GGA-PBE predicts that LaBiAl2O6 (space group I-42m) has a unit cell volume of 221.1 Å³ and a number of formula units Z of 2.

r²SCAN gives FeSi-type rhenium monosilicide a conventional cell volume of 108.4 Å³, a number of atoms in the cell of 8 and a volume per atom of 13.55 Å³.

HSE predicts that Nb5Mo3 (space group P4/mmm) has a cell volume of 134.3 Å³ and a number of atoms in the cell of 8.

r2SCAN+rVV10 predicts that Rb2CaBeF6 (space group Fm-3m) has a unit cell volume of 532.8 Å³ and a number of formula units Z of 4.

DFT-LDA predicts that CuSn7O8 (space group I4mm) has a unit cell volume of 528.3 Å³, a number of formula units Z of 2 and a volume per atom of 16.51 Å³.

HSE06+D3 gives Cu2GeSe2S (space group Cmc21) a volume of the conventional unit cell of 474.0 Å³ and a number of formula units Z of 4.

GGA-PBEsol gives NbSi5C6 (space group P3m1) a unit cell volume (Z = 1) of 131.2 Å³.

r²SCAN gives Ti4SiAs3 (space group P-6m2) a unit cell volume (Z = 1) of 137.7 Å³.